DFT results

Compound & Space group & Case & Method & Bulk modulus B [GPa] \\
\hline
Y6SnAs2Se3 & C2/m & - & r2SCAN+rVV10 & 77 \\
NbHf$_4$Ge$_4$ & Pnma & - & r2SCAN meta-GGA & 150 \\
GaRh$_3$Ti$_2$ & C2/m & - & DFT (PBEsol) & 214 \\
HfTl$_2$Se$_3$ & P2$_1$/m & - & r2SCAN+rVV10 & 35 \\
LaRh3As & I4mm & - & r2SCAN meta-GGA & 154 \\
YLaH$_4$ & P4/mmm & superlattice period 1 + 1 & HSE06 hybrid DFT & 75 \\
BaSrNiF6 & P-31c & - & r2SCAN+U & 56 \\
Cr$_2$VC & Cmcm & - & r2SCAN meta-GGA & 302 \\
Ni$_2$ScY$_2$ & C2/m & - & r2SCAN meta-GGA & 71 \\
BiAu$_2$Ca$_2$ & Cmmm & - & r2SCAN+rVV10 & 57 \\
ordered Mg$_{0.25}$Zn$_{0.75}$Se & P$\bar{4}$3m & - & DFT-LDA & 62 \\
Th$_2$Ge$_2$AsTe & P4/nmm & - & r2SCAN meta-GGA & 84 \\